Calculated properties

- Y2FePtC (space group P4/mmm): r2SCAN density of states at the Fermi energy including spin-orbit interaction 0.46 per eV per atom, atomization energy per atom with SOC 5.75 eV/atom
- SnCdTe2 (space group P3m1): r2SCAN+rVV10 cell volume per atom 36.8 Å3/atom